DFT results

compound; space group; functional; result
Bi2CN2O2; P-3m1; PET-OMat-S (machine-learned potential); conventional cell volume (7 atoms) 111.8 Å³
Mg3Zn2CdS3Se3; Cm; PET-MAD-S 1.6 (machine-learned potential); "unit-cell volume 567.8 Å³; number of atoms in the cell 24; volume per atom 23.66 Å³"
GdAl3(BO3)4; C2; r²SCAN; "conventional cell volume 1088 Å³; number of atoms in the cell 120"
triclinic Fe4B6O13; P1; r2SCAN+U; unit cell volume (23 atoms) 242.2 Å³
wurtzite InN; P63mc; r²SCAN; "cell volume 62.36 Å³; number of formula units Z 2"
orthorhombic Ti3VSi4 (titanium vanadium silicide); Pmmm; DFT-LDA; "volume of the conventional unit cell 107.9 Å³; number of formula units Z 1; volume per atom 13.49 Å³"
double perovskite Ba2LuBiO6; -; HSE; "unit-cell volume 620.6 Å³; number of formula units Z 4; volume per atom 15.51 Å³"
orthorhombic UTeO5; Pbcm; r2SCAN+rVV10; cell volume (Z = 4) 389.2 Å³
NiBi; Fm-3m; MACE-MPA-0 (machine-learned potential); "cell volume 163.6 Å³; number of formula units Z 4; volume per atom 20.45 Å³"
triclinic Li7Nb2O9 (lithium niobium oxide); P-1; r²SCAN; "unit-cell volume 166.1 Å³; number of atoms in the cell 18; volume per atom 9.230 Å³"
monoclinic CoSbAs; P21/c; r²SCAN; "unit cell volume 210.8 Å³; number of atoms in the cell 12; volume per atom 17.57 Å³"
Cd2SeTe; P3m1; MACE-MPA-0 (machine-learned potential); "conventional cell volume 134.0 Å³; number of formula units Z 1"